First-principles data

| Crystal | Space group | Theory | Remark | Longitudinal acoustic velocity [km/s] | Sound velocity vT (shear mode) [km/s] | Average acoustic velocity [km/s] | θD [K] | Theoretical minimum κL [W/m·K] |
|---|---|---|---|---|---|---|---|---|
| La-Au-Ga-Al compound La2Au3Ga4Al | P-4m2, #115 | DFT-r2SCAN | metallic, and in good metals electrons carry most of the heat | 3.96 | 1.99 | 2.23 | 242 | 0.59 |
| La5Ga2Te (lanthanum gallium telluride) | I4/mcm, #140 | DFT-r2SCAN | metallic, and in good metals electrons carry most of the heat | 3.21 | 1.69 | 1.88 | 178 | 0.37 |
| Mg2ZrPd3 | P-3m1 | DFT-r2SCAN | metallic, and in good metals electrons carry most of the heat | 4.60 | 2.04 | 2.31 | 268 | 0.73 |